Simulation summary

orthorhombic HfTi₂C₃ (Immm)
functional: r2SCAN
density of states within about 0.2 eV of the Fermi energy: 0.130 states/eV per atom
Drude ħω_p (rms average over x, y and z): 3.660 eV
product of resistivity and electron mean free path, averaged over directions: 25.36 10⁻¹⁶ Ω m²

orthorhombic AlCuHf (Immm), in the HfCuZn lattice
functional: r2SCAN+SOC
density of states within about 0.2 eV of the Fermi energy: 0.691 states/eV per atom

In₂Ag₆Au₃, (001)-oriented film, thickness t ≈ 10 Å (ordered-cell indices), Bi substitution at the outermost Ag sites
functional: LDA
remark: doubtful
density of states within about 0.2 eV of the Fermi energy: 0.290 states/eV per atom

orthorhombic IrY₃(100) surface (Pnma), film 10.7 angstroms in thickness
functional: TM
density of states within about 0.2 eV of the Fermi energy: 1.417 states/eV per atom

tetragonal GaCuNb₄ (I422)
functional: WC
density of states within about 0.2 eV of the Fermi energy: 0.819 states/eV per atom

tetragonal PbNi₅Ge (P4/mmm)
functional: r2SCAN
density of states within about 0.2 eV of the Fermi energy: 0.236 states/eV per atom
Voigt–Reuss–Hill shear modulus: 62.72 GPa
Hill-averaged Young's modulus: 167.1 GPa
C11: 234.4 GPa
C12: 130.0 GPa
C13: 133.2 GPa

rhombohedral Pd₂BaSb (R-3m)
functional: r2SCAN
density of states within about 0.2 eV of the Fermi energy: 0.477 states/eV per atom
mean Fermi speed: 5.412 10⁵ m/s
Drude ħω_p (rms average over x, y and z): 4.545 eV
ħω_p,ab: 5.536 eV
Drude ħω_p (c-axis component): 0.818 eV
product of resistivity and electron mean free path, averaged over directions: 18.26 10⁻¹⁶ Ω m²

AlY₃Se₂, (001)-oriented film, thickness t ≈ 13 Å (ordered-cell indices), Sc substitution at the outermost Y sites
functional: optPBE-vdW
density of states within about 0.2 eV of the Fermi energy: 0.280 states/eV per atom

rhombohedral Ni₃CoFe(11-20) surface (R3m), film 7.4 angstroms in thickness
functional: LDA
density of states within about 0.2 eV of the Fermi energy: 1.236 states/eV per atom
spin polarisation of the electronic states near the Fermi level: -71.99 %
largest local spin magnetic moment μ_spin: 2.988 μ_B

tetragonal AgNbHf₂ (P4/mmm)
functional: LDA
density of states within about 0.2 eV of the Fermi energy: 0.923 states/eV per atom
mean Fermi speed: 3.833 10⁵ m/s

hexagonal Mo₂Si (P-62m)
functional: HSE06
density of states within about 0.2 eV of the Fermi energy: 0.417 states/eV per atom

tetragonal IrLaMgGe₂ (I-4m2), +3.6% [001] uniaxial strain, lateral dimensions fixed
functional: r2SCAN
density of states within about 0.2 eV of the Fermi energy: 0.447 states/eV per atom
strain energy per atom: 13.47 meV per atom
uniaxial normal stress (compression negative): 5.745 GPa